Simulation summary

BaHf(PO4)2 (P-3m1), F on O's site, site 2d at 1/3 2/3 0.06, in the growth that favours it most by r²SCAN with HSE06 band edges (remark: The perfect crystal gains by a distortion that a defect or a carrier set off in another calculation, so it is probably unstable at 0 K, and these numbers are for the undistorted form) => formation energy with Fermi level in mid gap 0.05 eV
TiAl$_2$MgO$_6$ (R3, #146), O monovacancy (VO), Wyckoff position 9b at (0.06, 0.7, 0.28), most favourable chemical potential limit for the defect by r²SCAN with HSE06 band edges (remark: further charges may be stable) => formation energy with Fermi level in mid gap 0.62 eV
Ca5SeS4 (C2/m), interstitial H, in the growth that favours it most by r²SCAN with HSE06 band edges => formation energy with Fermi level in mid gap 1.91 eV
SnSrSi$_3$O$_9$ (P$\bar{6}$c2, #188), F at the O position (FO), position 12l, fractional coordinates 0.09, 0.4, 0.11, optimal growth conditions for incorporating the defect by r²SCAN with HSE06 band edges => formation energy with Fermi level in mid gap 0.91 eV
Si2ON2 (Cmc21), P on O's site, in the growth that favours it most by r²SCAN with HSE06 band edges => formation energy with Fermi level in mid gap 2.37 eV
K2NiF4-type distrontium stannate (I4/mmm, #139), Sn interstitial (Sn$_{\mathrm{i}}$), at the allowed chemical potentials that minimize its formation energy by r²SCAN with HSE06 band edges (remark: further charges may be stable) => formation energy with Fermi level in mid gap 3.33 eV
Sr$_4$O$_4$Se$_3$ (Pm, #6), interstitial H (H$_{\mathrm{i}}$), at the allowed chemical potentials that minimize its formation energy by r²SCAN with HSE06 band edges => formation energy with Fermi level in mid gap 0.43 eV
Cu$_2$SiSeS$_2$ (Imm2, #44), S monovacancy (VS), at the allowed chemical potentials that minimize its formation energy by r²SCAN with HSE06 band edges => formation energy with Fermi level in mid gap 1.61 eV